Q: What does r²SCAN give for Ba4LaSn3O12 (barium lanthanum tin oxide) (#229)?
A: The Fermi-level density of states g(E_F) in the presence of SOC is 0.47 per eV per atom.

Q: What does r²SCAN give for a neutral Pd vacancy (site 3 of 5) in ZrPd12Bi3 (P4/mmm) (32-atom cell) (remark: doubtful: the average over energy may be far from the value at the Fermi level itself, and can even change the other way)?
A: The density of states within about 0.4 eV of the Fermi energy is 0.501 states/eV per atom.

Task: estimate the r2SCAN with HSE06's shift result for non-crystalline Sb53Ge7Se27Te13 (remark: a learned potential made the glass).
Answer: refractive index (1550 nm) 4.995

Q: What does r²SCAN give for Sr2PtO4 (strontium platinum oxide) (#142)?
A: The mean Sr Bader volume is 16.5 Å^3, the mean Pt Bader volume is 12.2 Å^3 and the mean O Bader volume is 13.2 Å^3.

Q: What does HSE06 give for BeGaAlTe4 (beryllium gallium aluminum telluride) (#82) (+1.6% equibiaxial strain in (001), other strain components zero)?
A: The lowest zone-centre optic mode frequency (negative when imaginary) is 72.71 cm^-1.

Q: What does r2SCAN with HSE06 band edges give for a Ga monovacancy in Sc3Ga5O12 (scandium gallium oxide) (#230) (24d site (0.38, 0, 0.25), growth conditions most favorable to the defect)?
A: The formation energy in the -3 charge state with the Fermi level at the valence band maximum is 10.65 eV.

Task: estimate the r²SCAN result for the (111) surface of ZrZn3Al4 (P4/mmm).
Answer: E_surf 1.15 J m-2

Q: What does r²SCAN give for Mg4RhPdSi2 (P-6m2)?
A: The unscreened Drude plasma frequency ħω_p is 4.99 eV, the smallest principal Drude plasma energy ħω_p is 0.89 eV, the energy of the lowest plasmon mode is 15.77 eV, the solar absorptance at zero transmittance is 45 %, the VLT (10 nm film) is 33 % and the width of the hyperbolic frequency range is 0.77 eV.

Task: estimate the r²SCAN result for Cu3S2 (copper sulfide) (#155).
Answer: magnetization M 0.17 μB/atom

Task: estimate the r²SCAN result for LaGaGe2 (P4/mmm).
Answer: unscreened Drude plasma frequency ħω_p 6.55 eV, smallest principal Drude plasma energy ħω_p 6.02 eV, energy of the lowest plasmon mode 14.58 eV, −ε_1/ε_2 at 633 nm 1.1, solar absorptance at zero transmittance 24 % and VLT (10 nm film) 21 %

Task: estimate the r2SCAN+D3(BJ) result for BiN2F5 (#71) (remark: doubtful).
Answer: b-axis lattice constant 7.406 Å and lattice parameter c 8.903 Å

Task: estimate the r2SCAN+rVV10 result for SrY6Te8 (Fm-3m).
Answer: atomic volume 31.0 Å^3/atom

Q: What does LDA give for Hg2Ge2TeSe (P21/m) (remark: doubtful: it includes the strain energy of another functional's geometry)?
A: The formation energy is -0.06 eV atom⁻¹.

Task: estimate the r2SCAN+rVV10 with HSE06 band edges result for O on Sb's site in BaAgSb (P63/mmc).
Answer: (0/-) thermodynamic transition level above the valence band edge 0.01 eV and (0/-) thermodynamic transition level below the conduction band edge 0.50 eV

Task: estimate the r²SCAN result for Sr3Bi2Se6 (strontium bismuth selenide) (#166).
Answer: magnetization M 0.00 μB/atom

Task: estimate the r²SCAN result for ZnScAlS4 (Imma) (at 600 K).
Answer: wavenumber below which modes carry 50% of the heat in a polycrystal with 100 nm grains 66 cm^-1 and wavenumber below which modes carry 90% of the heat in a polycrystal with 100 nm grains 183 cm^-1

Q: What does r2SCAN+rVV10 give for Gd(OH)2Br (P21/m)?
A: The splitting between the top valence band and the next same-spin band is 0.07 eV.

Task: estimate the r2SCAN+rVV10 result for P4_12_12 TeO2(100) with a Pnma Ni2Si(001) overlayer.
Answer: shortest film–substrate distance 1.59 Å and interface dipole potential 0.426 eV

Q: What does PBEsol+D3(BJ) give for Cd5HgS4Te2 (#156)?
A: The atomic volume is 26.7 Å^3/atom.

Task: estimate the PBEsol+DMFT result for Fe3B (iron boride) (#121) ((001) biaxial strain, ε = -3%).
Answer: maximum long-time d-shell magnetic moment in the paramagnetic phase 0.762 μ_B, largest equal-time local magnetic moment of any d shell 1.915 μ_B and quasiparticle mass renormalisation 1.883

Task: estimate the r2SCAN with HSE06 band edges result for an O-on-F antisite in tetragonal YOF (remark: further charges may be stable).
Answer: number of unpaired electrons per defect of charge 0 1 and number of unpaired electrons per defect of charge -1 0.00

Task: estimate the rev-vdW-DF2 result for TiSn3Se8 (titanium tin selenide) (#10).
Answer: atomic volume 25.7 Å^3/atom

Task: estimate the HSE06 result for Cu2MgGaS4 (I-42m).
Answer: computed bandgap 0.00 eV

Q: What does HSE06 give for CsNaSnF6 (cesium sodium tin fluoride) (#60)?
A: The computed smallest valence-to-conduction band separation at the same k-point is 7.84 eV, the computed E_gap with SO coupling is 7.84 eV and the computed direct band gap with SOC is 7.84 eV.

Q: What does DD-RSH-CAM give for GdYO4 (gadolinium yttrium oxide) (#8)?
A: The largest single-site spin moment (m_max) is 6.924 μ_B.

Task: estimate the r2SCAN with HSE06 band edges result for a Zn-on-Ba antisite in ZnBa2Si2O7 (#15) (at the allowed chemical potentials that minimize its formation energy).
Answer: formation energy (E_F = E_g/2) 1.79 eV

Q: What does r²SCAN give for intermetallic SrSn3 (#166)?
A: The formation energy is -0.39 eV atom⁻¹.

Task: estimate the r2SCAN+rVV10 result for MgSn4As5 (magnesium tin arsenide) (#156).
Answer: electronic density of states at the Fermi level N(E_F) 0.12 per eV per atom

Task: estimate the r²SCAN result for intermetallic YAg4Al2 (#139).
Answer: absorptive part of the interband relative permittivity at 0.5 eV 65, absorptive part of the interband relative permittivity at 0.75 eV 46, absorptive part of the interband relative permittivity at 1 eV 32, absorptive part of the interband relative permittivity at 1.25 eV 26, absorptive part of the interband relative permittivity at 1.5 eV 20 and absorptive part of the interband relative permittivity at 2 eV 16

Q: What does r2SCAN+U+rVV10 give for CoSn2Br6 (cobalt tin bromide) (#15)?
A: The average partial charge on cobalt by Bader partitioning is 1.11 e, the average partial charge on tin by Bader partitioning is 1.16 e and the average partial charge on bromine by Bader partitioning is -0.57 e.

Task: estimate the r²SCAN result for the (010) facet of Co3Si (cobalt silicide) (#63).
Answer: E_surf 2.21 J m-2

Q: What does r2SCAN+SOC give for intermetallic Ni2PdPt (#47)?
A: The spin-only magnetisation is 0.57 T.